Q: What does r²SCAN+U shifted to the HSE06 gap give for Bi3Mn2O7 (Cm, monoclinic)?
A: The calculated offset of the absorption onset above the band gap is 0.19 eV, the energy at which direct absorption first reaches 10 per micrometre is 2.01 eV, the α at 589 nm (direct transitions only) is 25 per μm and the ideal solar cell efficiency η (thickness L = 0.5 μm, direct absorption) is 24.2 %.

Task: estimate the r²SCAN+U shifted to the HSE06 gap result for La2Mn3Sb3O14 (C2/m, monoclinic).
Answer: calculated offset of the absorption onset above the band gap 0.31 eV, energy at which direct absorption first reaches 10 per micrometre 4.68 eV, α at 589 nm (direct transitions only) 0.00 per μm and ideal solar cell efficiency η (thickness L = 0.5 μm, direct absorption) 4.1 %

Task: estimate the r²SCAN+rVV10 shifted to the HSE06 gap result for K2USb2Se6 (C2/m, monoclinic).
Answer: calculated offset of the absorption onset above the band gap 0.59 eV, energy at which direct absorption first reaches 10 per micrometre 3.14 eV, α at 589 nm (direct transitions only) 0.32 per μm and ideal solar cell efficiency η (thickness L = 0.5 μm, direct absorption) 11.4 %

Task: estimate the r²SCAN+U shifted to the HSE06 gap result for Ba2CoTiO6 (C2/m, monoclinic).
Answer: calculated offset of the absorption onset above the band gap 0.05 eV, energy at which direct absorption first reaches 10 per micrometre 2.41 eV, α at 589 nm (direct transitions only) 1.9 per μm and ideal solar cell efficiency η (thickness L = 0.5 μm, direct absorption) 20.6 %

Q: What does r²SCAN+rVV10 shifted to the HSE06 gap give for PbSnIBr3 (Cmcm)?
A: The calculated offset of the absorption onset above the band gap is 0.36 eV, the energy at which direct absorption first reaches 10 per micrometre is 3.45 eV, the α at 589 nm (direct transitions only) is 0.00 per μm and the ideal solar cell efficiency η (thickness L = 0.5 μm, direct absorption) is 8.2 %.

Q: What does r²SCAN shifted to the HSE06 gap give for IrPTe (Pca21)?
A: The calculated offset of the absorption onset above the band gap is 0.75 eV, the energy at which direct absorption first reaches 10 per micrometre is 2.47 eV, the α at 589 nm (direct transitions only) is 0.60 per μm and the ideal solar cell efficiency η (thickness L = 0.5 μm, direct absorption) is 11.7 %.

Q: What does r²SCAN+rVV10 shifted to the HSE06 gap give for Rb4KCuSb2 (R-3m, rhombohedral)?
A: The calculated offset of the absorption onset above the band gap is 0.70 eV, the energy at which direct absorption first reaches 10 per micrometre is 2.27 eV, the α at 589 nm (direct transitions only) is 2.5 per μm and the ideal solar cell efficiency η (thickness L = 0.5 μm, direct absorption) is 15.8 %.

Q: What does r²SCAN shifted to the HSE06 gap + SOC give for PbTe (Cm, monoclinic)?
A: The calculated offset of the absorption onset above the band gap is 0.21 eV, the energy at which direct absorption first reaches 10 per micrometre is 1.35 eV, the α at 589 nm (direct transitions only) is 42 per μm and the ideal solar cell efficiency η (thickness L = 0.5 μm, direct absorption) is 16.9 %.

Task: estimate the r²SCAN shifted to the HSE06 gap result for AuAlS2 (R-3m).
Answer: calculated offset of the absorption onset above the band gap 0.57 eV, energy at which direct absorption first reaches 10 per micrometre 3.28 eV, α at 589 nm (direct transitions only) 0.00 per μm and ideal solar cell efficiency η (thickness L = 0.5 μm, direct absorption) 3.2 %

Task: estimate the r²SCAN shifted to the HSE06 gap result for YVN2 (P6_3/mmc, hexagonal).
Answer: calculated offset of the absorption onset above the band gap 0.00 eV, energy at which direct absorption first reaches 10 per micrometre 1.01 eV, α at 589 nm (direct transitions only) 47 per μm and ideal solar cell efficiency η (thickness L = 0.5 μm, direct absorption) 28.1 %

Q: What does r²SCAN shifted to the HSE06 gap give for Zr2Pt2GaBi (I-42d, tetragonal)?
A: The calculated offset of the absorption onset above the band gap is 0.36 eV, the energy at which direct absorption first reaches 10 per micrometre is 1.85 eV, the α at 589 nm (direct transitions only) is 21 per μm and the ideal solar cell efficiency η (thickness L = 0.5 μm, direct absorption) is 22.2 %.

Q: What does r²SCAN+rVV10 shifted to the HSE06 gap give for La6CrGe2Se14 (P1, triclinic)?
A: The calculated offset of the absorption onset above the band gap is 0.09 eV, the energy at which direct absorption first reaches 10 per micrometre is 3.40 eV, the α at 589 nm (direct transitions only) is 4.4 per μm and the ideal solar cell efficiency η (thickness L = 0.5 μm, direct absorption) is 22.2 %.